Calculated properties

DFT (PBEsol) predicts that TlSnS₂ (space group No. 164) has a volume per atom of 23.9 Å³ per atom.
the RPA on formation and cohesion (on PBEsol's orbitals) gives Pd2Sn (space group Pnma) (remark: from white Sn) an E_f (RPA) of -0.63 eV per atom.
r2SCAN meta-GGA predicts that SrAg₅ (space group No. 191) has a density ρ of 8.02 g/cm^3, a formation energy with respect to competing phases of -25 meV per atom, an E_coh per atom of 2.87 eV per atom and a density of states at the Fermi energy of 0.38 per eV per atom. When it is measured, the density is 8.16 g/cm³ (hexagonal).
r2SCAN meta-GGA predicts that VTaN₂ (space group No. 44) (remark: without LO-TO splitting) has a highest-frequency Γ mode without LO–TO splitting of 664 cm⁻¹.